First-principles data

Compound & Space group & System & Method & Remark & Result \\
\hline
La6CO5(010) slab & C2/m & thickness t = 16.4 Å & HISS & - & DOS near EF (about ±0.2 eV) 0.391 states/eV per atom \\
BaIn2Al & Cmcm & - & DFT-r2SCAN & - & unscreened intraband plasma energy 3.79 eV; lowest of the three principal unscreened plasma energies 2.93 eV; lowest volume plasmon energy Ep 10.32 eV; solar-weighted absorptance of an optically thick sample 40 %; daylight transmission at 10 nm thickness 16 %; energy width ΔE of the hyperbolic window 0.00 eV \\
PbCrPaO6 & P312 & - & DFT-r2SCAN & - & Vzz at the Pb nucleus 11.1 ×10²¹ V/m²; asymmetry parameter of the electric field gradient at Pb 0.01; Vzz at the Cr nucleus -0.02 ×10²¹ V/m²; asymmetry parameter of the electric field gradient at Cr 0.05; modulus of the chromium nuclear quadrupole coupling e²Qq/h 0.071 MHz; highest nuclear quadrupole resonance frequency of chromium 0.036 MHz \\
monoclinic HfO2 & - & Si_Hf–Ta_Hf & DFT-HSE06 & some electrons of Si_Hf–Ta_Hf(-2) may be the host's own; some electrons of Si_Hf–Ta_Hf(-3) may be the host's own & (-3/-2) defect level above the top of the valence band 5.46 eV; (-3/-2) defect level below the bottom of the conduction band 0.22 eV \\
NbCr3C4 & Pm-3m & - & PET-OMat-S (machine-learned potential) & - & E_f 0.08 eV per atom \\
Ag3SbSe3 & P21/c & - & DFT-r2SCAN & - & density of states effective mass for electrons 0.64 m0; conduction band effective density of states Nc at room temperature 1.3e+19 cm^-3; energy separation to the next conduction band 0.26 eV; hole effective mass 1.1 m0; m*_DOS,h 2.1 m0; effective valence band density of states (300 K) 7.7e+19 cm^-3 \\
Ba2SiTe4 & P21/m & - & r2SCAN+rVV10 & - & bulk elastic modulus 26 GPa \\
Ba2Au4Sn3Ge & P-4m2 & - & DFT-r2SCAN & - & n(Sn 5p) per atom summed over filled states 3.2; Sn 5p-band center vs. EF (occupied states) -2.78 eV; n(Ge 4s) per atom summed over filled states 1.8; Ge 4s-band center vs. EF (occupied states) -8.04 eV; n(Ge 4p) per atom summed over filled states 3.0; Ge 4p-band center vs. EF (occupied states) -2.85 eV \\
P42/mnm RuIn3(100) on P41212 TeO2(110) & - & - & r2SCAN+rVV10 with HSE06 band edges & - & valence band lineup (RuIn3 measured from TeO2) 0.93 eV; conduction band lineup (RuIn3 measured from TeO2) -2.64 eV \\
La2BiTe(11-20) slab & R-3m & thickness t = 9.2 Å & MVS & - & E_vac − EF 3.01 eV \\
Ca2NiPt4Ga3 & P-4m2 & - & DFT-r2SCAN & - & distance between the nearest platinum and gallium atoms 2.44 Å; distance between the nearest nickel and platinum atoms 2.52 Å; distance between the nearest calcium and platinum atoms 3.10 Å \\
LaLuNb2O8 & P2 & Cl_O center (site 1 of 4), 1 of 16 replaced & r2SCAN+D3(BJ) & - & total magnetic moment per cell 1 μ_B; maximum site-projected spin moment 0.407 μ_B \\